DFT results

r²SCAN with HSE06 band edges run on GaZnAgS3 (space group Cm), V_Zn, in the growth regime where the defect forms most readily (remark: further charges may be stable) finished: defect formation enthalpy with the Fermi energy at midgap = 0.71 eV
r²SCAN with HSE06 band edges run on Li3P7 (space group P212121), O_P, under growth conditions most conducive to the defect, on the 4a site at (0.03, 0.93, 0.23) finished: defect formation enthalpy with the Fermi energy at midgap = 2.17 eV
r²SCAN with HSE06 band edges run on ordered In0.75Ga0.25P (space group P-43m), Ga_In, in the growth regime where the defect forms most readily finished: defect formation enthalpy with the Fermi energy at midgap = 0.10 eV
r²SCAN with HSE06 band edges run on AlLi3N2 (space group Ia-3), Fe_Li, in the growth regime where the defect forms most readily finished: defect formation enthalpy with the Fermi energy at midgap = 1.82 eV
r²SCAN with HSE06 band edges run on K4B10O15(OH)4 (space group C2/c), K vacancy, site 8f at 0.22 0.39 0.35, in the growth that favours it most (remark: further charges may be stable) finished: defect formation enthalpy with the Fermi energy at midgap = 0.13 eV
r²SCAN with HSE06 band edges run on ordered Cd0.2Zn0.8O (space group I-4m2), In_Cd, in the growth regime where the defect forms most readily finished: defect formation enthalpy with the Fermi energy at midgap = -0.91 eV
r²SCAN+rVV10 with HSE06 band edges run on ordered CdTe0.75S0.25 (space group Pmm2), F_Te, 1c position, (x, y, z) = (0.5, 0, 0.27), growth chemical potentials minimizing the defect's E_form finished: defect formation enthalpy with the Fermi energy at midgap = 1.15 eV
r²SCAN with HSE06 band edges run on ordered ZnSe0.8S0.2 (space group R3m), V_Se, under growth conditions most conducive to the defect, on the 3a site at (0, 0, 0.95) (remark: further charges may be stable) finished: defect formation enthalpy with the Fermi energy at midgap = 2.02 eV
r²SCAN with HSE06 band edges run on AlCuGeS4 (space group I-4), V_Cu, in the growth regime where the defect forms most readily finished: defect formation enthalpy with the Fermi energy at midgap = -0.01 eV
r²SCAN+rVV10 with HSE06 band edges run on AlAuSe2 (space group Ibam), V_Au, in the growth regime where the defect forms most readily finished: defect formation enthalpy with the Fermi energy at midgap = -0.28 eV
r²SCAN with HSE06 band edges run on ε-Ag2V4O11 (space group C2/m), O vacancy, site 4i at 0.18 0 0.02, in equilibrium with the phases into which the crystal would decompose (remark: further charges may be stable) finished: defect formation enthalpy with the Fermi energy at midgap = 0.39 eV
r²SCAN with HSE06 band edges run on WZn3N4 (space group Pmn21), Al_Zn, 4b (0.25, 0.33, 0.5), μ_i set by the competing phases the host would decompose into (remark: further charges may be stable) finished: defect formation enthalpy with the Fermi energy at midgap = 0.06 eV
r²SCAN with HSE06 band edges run on BeCN2 (space group I-42d), P_N, reservoirs: phases into which the host would decompose (remark: further charges may be stable) finished: defect formation enthalpy with the Fermi energy at midgap = 6.17 eV
r²SCAN+rVV10 with HSE06 band edges run on GaCuLa2Se5 (space group Cmc21), F_Se, under growth conditions most conducive to the defect, on the 4a site at (0, 0.31, 0.34) finished: defect formation enthalpy with the Fermi energy at midgap = 1.22 eV
r²SCAN with HSE06 band edges run on MgCu2SiSe2S2 (space group Fmm2), Zn_Cu, in the growth regime where the defect forms most readily (remark: further charges may be stable) finished: defect formation enthalpy with the Fermi energy at midgap = 0.95 eV
r²SCAN with HSE06 band edges run on Na8GeAs4 (space group Fd-3m), Mg_Na, 16c position, (x, y, z) = (0, 0, 0), growth chemical potentials minimizing the defect's E_form finished: defect formation enthalpy with the Fermi energy at midgap = 0.47 eV
r²SCAN with HSE06 band edges run on ZnO (space group P63mc), F_O, under growth conditions most conducive to the defect, on the 2a site at (0, 0, 0.13) finished: defect formation enthalpy with the Fermi energy at midgap = -0.78 eV
r²SCAN with HSE06 band edges run on palmierite-type V2Ba3O8, F_O, 6c position, (x, y, z) = (0, 0, 0.33), growth chemical potentials minimizing the defect's E_form (remark: further charges may be stable) finished: defect formation enthalpy with the Fermi energy at midgap = -0.04 eV
r²SCAN with HSE06 band edges run on Ga4SnO7 (space group Pmn21), Cr on Ga's site, site 4b at 0.24 0.68 0.02, in the growth that favours it most (remark: further charges may be stable) finished: defect formation enthalpy with the Fermi energy at midgap = 1.08 eV
r²SCAN+rVV10 with HSE06 band edges run on CaAgSbTe3 (space group P21/m), N on Te's site, site 2e at 0.58 0.25 0.34, in the growth that favours it most finished: defect formation enthalpy with the Fermi energy at midgap = 2.55 eV
r²SCAN with HSE06 band edges run on chalcopyrite MgSiAs2, C_As, in the growth regime where the defect forms most readily (remark: further charges may be stable) finished: defect formation enthalpy with the Fermi energy at midgap = 2.19 eV
r²SCAN with HSE06 band edges run on M'-TaYO4 (space group P2/c), Y_i, in the growth regime where the defect forms most readily finished: defect formation enthalpy with the Fermi energy at midgap = 2.83 eV
r²SCAN with HSE06 band edges run on forsterite (Mg2SiO4) (space group Pnma), Cl on O's site, site 8d at 0.16 0.53 0.28, in the growth that favours it most finished: defect formation enthalpy with the Fermi energy at midgap = 1.64 eV
r²SCAN+rVV10 with HSE06 band edges run on AgCu2TaSe4 (space group P-42m), Ti on Ta's site, in the growth that favours it most finished: defect formation enthalpy with the Fermi energy at midgap = 0.08 eV
r²SCAN with HSE06 band edges run on grossite Al4CaO7, Ca_i, in the growth regime where the defect forms most readily (remark: further charges may be stable) finished: defect formation enthalpy with the Fermi energy at midgap = -0.89 eV
r²SCAN with HSE06 band edges run on CaO, Li_i, in the growth regime where the defect forms most readily finished: defect formation enthalpy with the Fermi energy at midgap = 0.79 eV
r²SCAN with HSE06 band edges run on Ba2SrWO6 (space group R-3), Li on Sr's site, in the growth that favours it most finished: defect formation enthalpy with the Fermi energy at midgap = 0.13 eV
r²SCAN with HSE06 band edges run on kiddcreekite WSnCu6S8, V_Cu, in the growth regime where the defect forms most readily (remark: further charges may be stable) finished: defect formation enthalpy with the Fermi energy at midgap = 0.44 eV
r²SCAN+rVV10 with HSE06 band edges run on CdRbCl3 (space group Pnma), Cl_i, in the growth regime where the defect forms most readily finished: defect formation enthalpy with the Fermi energy at midgap = 2.13 eV
r²SCAN with HSE06 band edges run on PdF4 (space group Fdd2), Cu_i, reservoirs: phases into which the host would decompose (remark: further charges may be stable) finished: defect formation enthalpy with the Fermi energy at midgap = 1.66 eV
r²SCAN with HSE06 band edges run on YAgSe2 (space group P212121), interstitial H, in the growth that favours it most finished: defect formation enthalpy with the Fermi energy at midgap = 1.71 eV
r²SCAN with HSE06 band edges run on IrY3O6 (space group R-3), H_i, in the growth regime where the defect forms most readily finished: defect formation enthalpy with the Fermi energy at midgap = 2.09 eV